DFT results

PET-MAD-S 1.6 (machine-learned potential) run on HfGe (space group Pnma) finished: conventional cell volume (8 atoms) = 145.1 Å³
DFT-r2SCAN run on Pd5S (space group C2/m) finished: cell volume V (12 atoms) = 178.6 Å³, volume per atom = 14.88 Å³
DFT-r2SCAN run on ZrFe3Co3Ga6 (space group P-1) finished: cell volume = 177.1 Å³, number of formula units Z = 1
DFT-PBEsol run on rock-salt CdO finished: unit-cell volume = 104.3 Å³, number of atoms in the cell = 8
DFT-HSE06 run on BaPt4Zn (space group F-43m) finished: unit cell volume = 457.0 Å³, number of formula units Z = 4
DFT-r2SCAN run on KScS2 (space group C2) finished: conventional cell volume = 565.6 Å³, number of atoms in the cell = 16
DFT-PBE run on YScN2 (space group Cm) finished: conventional cell volume (32 atoms) = 420.9 Å³
PBE+D3(BJ) run on BiSb3Te6 (space group Pm) finished: unit-cell volume (Z = 1) = 321.0 Å³
r2SCAN+rVV10 run on Cs3H2I (space group P-3m1) finished: volume of the conventional unit cell = 233.0 Å³, number of formula units Z = 1
PET-OMat-S+D3(BJ) (machine-learned potential) run on alpha-PbO2 (space group Pbcn) finished: unit cell volume = 168.7 Å³, number of formula units Z = 4, volume per atom = 14.06 Å³
DFT-r2SCAN run on Fe2Ga2Ge3 (space group I4/mmm) finished: volume of the conventional unit cell = 667.4 Å³, number of atoms in the cell = 42, volume per atom = 15.89 Å³
EAM (force field) run on Co3Fe (space group C2/m) finished: volume of the unit cell (Z = 2) = 89.71 Å³
DFT-r2SCAN run on Ta7Al (space group Cmmm) finished: conventional cell volume (16 atoms) = 283.2 Å³
DFT-r2SCAN run on Hf3WO8 (space group Immm) (remark: doubtful) finished: cell volume V = 294.3 Å³, number of formula units Z = 2, volume per atom = 12.26 Å³
DFT-HSE06 run on K2NiF4-type Ba2SnO4 finished: cell volume (Z = 2) = 228.9 Å³
DFT-r2SCAN run on Y5Rh4Pd (space group P4/mmm) finished: unit-cell volume (Z = 1) = 202.2 Å³
r2SCAN+rVV10 run on Cs3Rb2AgCl6 (space group C2/m) finished: unit cell volume (24 atoms) = 830.4 Å³
PET-OMat-S (machine-learned potential) run on Si (space group C2/m) finished: unit cell volume = 263.0 Å³, number of atoms in the cell = 12
DFT-PBEsol run on Sc4RuCo2Zn (space group R-3m) finished: unit-cell volume (hexagonal axes, 24 atoms) = 376.1 Å³
DFT-r2SCAN run on LiCu2VSe4 (space group P-42m) finished: conventional cell volume = 190.6 Å³, number of formula units Z = 1
revTPSS run on Au2SnSb (space group P4/mmm) finished: volume of the unit cell (4 atoms) = 90.37 Å³, volume per atom = 22.59 Å³
DFT (LDA) run on Mn2B (space group I4/mcm) finished: cell volume (Z = 4) = 99.27 Å³
r2SCAN+rVV10 run on Cs2NaAsBr6 (space group Fm-3m) finished: volume of the unit cell = 1326 Å³, number of atoms in the cell = 40, volume per atom = 33.16 Å³
vdW-DF-cx run on C15 LaRu2 (space group Fd-3m) finished: unit-cell volume = 441.4 Å³, number of formula units Z = 8